Calculated properties

When intermetallic Nb<sub>6</sub>Ru<sub>7</sub> (R-3m, #166) is calculated with r²SCAN, the unit cell volume (hexagonal axes) is 617.9 Å³ and the number of formula units Z is 3.
We ran TM on intermetallic V<sub>4</sub>IrAu (P4/mmm, #123) (remark: doubtful: the cell isn't fully relaxed) and found that its volume of the conventional unit cell (Z = 1) is 84.31 Å³.
We ran r²SCAN on ZnNdAsO (P4/nmm, #129) and found that its volume of the unit cell (Z = 2) is 147.4 Å³.
When NdRu2O5 (Pbam) is calculated with r²SCAN, the cell volume is 388.2 Å³ and the number of formula units Z is 4.
When ThRh3 (Pm-3m) is calculated with GGA-PBEsol, the volume of the conventional unit cell is 67.42 Å³, the number of formula units Z is 1 and the volume per atom is 16.86 Å³.
We ran SevenNet-l3i5 (machine-learned potential) on the calcium copper iron oxide Ca<sub>2</sub>CuFeO<sub>4</sub> (P4/mmm, #123) and found that its cell volume V (8 atoms) is 99.24 Å³.
We ran GGA-PBEsol on SnMg<sub>2</sub>GeP<sub>4</sub> (I-4, #82) and found that its volume of the unit cell is 373.6 Å³, its number of formula units Z is 2 and its volume per atom is 23.35 Å³.
When OsRb<sub>2</sub>O<sub>2</sub>Br<sub>4</sub> (I4/mmm, #139) is calculated with r2SCAN+rVV10, the cell volume (Z = 2) is 506.9 Å³ and the volume per atom is 28.16 Å³.
When Sc2AsS (R-3m) is calculated with DFT-LDA, the cell volume V (hexagonal axes, 12 atoms) is 214.6 Å³ and the volume per atom is 17.88 Å³.
When intermetallic Pd<sub>3</sub>Au<sub>4</sub> (Immm, #71) is calculated with r2SCAN+rVV10, the unit-cell volume (14 atoms) is 225.1 Å³.
We ran GGA-PBEsol on SnSiO<sub>4</sub> (Cmmm, #65) and found that its unit-cell volume is 119.2 Å³ and its number of formula units Z is 2.
When Ga<sub>4</sub>As<sub>3</sub>Sb (Pmm2, #25) is calculated with r²SCAN, the cell volume is 193.6 Å³ and the number of formula units Z is 1.